Calculated properties

formula	symmetry	functional	remark	formation energy from the elements [eV per atom]
MoP	Pnma	r2SCAN	-	-0.6
Sc2W3N6	P63/mmc	r2SCAN	-	-0.9
Ti₂GeSi	P2₁/m	r2SCAN	-	-0.7
Sr₃FeRhO₆	R3̄c	r²SCAN+U	-	-2.4
Rb₂CuVS₄	Fddd	optB86b-vdW	-	-1.1
YGaSi	P3m1	r2SCAN	-	-0.7
Yb₆NpO₁₂	R3̄	r2SCAN	-	-3.5
Ta₄ZnPd₅	Cmmm	r²SCAN+rVV10	-	-0.2
TiNi₆Zn	P4/mmm	r2SCAN	-	-0.3
NaBe₄As₃	R3̄m	SCAN	doubtful: it includes the strain energy of another functional's geometry	-0.3
Cr₅Se₆	P3̄1c	r2SCAN	-	-0.8
Li3Cu2FeO6	C2/m	r²SCAN+U	-	-1.5
FrCuThS₃	Cmcm	r²SCAN+rVV10	-	-1.7
Ni₃GeO₅	P3̄1m	r²SCAN+U	-	-1.3
yellow-phase CsSnI₃	-	rVV10	-	-1.0
Sr6Zn2Al	Immm	r2SCAN	-	-0.1
Ce2Ni3CuSi4	P-4m2	r2SCAN	-	-0.8
Ba₂PdCuZn₆	Fm3̄m	r2SCAN	-	-0.2
Fe₅Co	P3̄m1	PBEsol	-	0.0
Ag₆Zn₃Ga₂	P1̄	r2SCAN	-	0.0
KCo₂As₂	I4/mmm	r2SCAN	-	-0.4
BaSrGaGe	Amm2	HSE06	-	-0.6
CuSbTe₂	R3̄m	r2SCAN	-	-0.1
Li₄OI₂	I4/mmm	SevenNet-0 (machine-learned potential)	-	-1.5
Zn₇S₆Te	Imm2	PET-OMAD-S (machine-learned potential)	-	-0.7
Zn₃Ni₃₆RhO₄₀	P1̄	HSE06	-	-1.4
AlRuO₃	Pm3̄m	MACE-MPA-0 (machine-learned potential)	-	-0.7
La₁₅TcO₁₅Se₄S₈F	Pm	r2SCAN	-	-3.0
BaGa₃	P6₃/mmc	r2SCAN	-	-0.4
La5Ru2Ag	I4/mcm	r2SCAN	-	-0.3
RbYbCl₃	P6₃/mmc	r²SCAN+rVV10	-	-2.5
CsRbNaIrCl6	F-43m	PBEsol	-	-1.4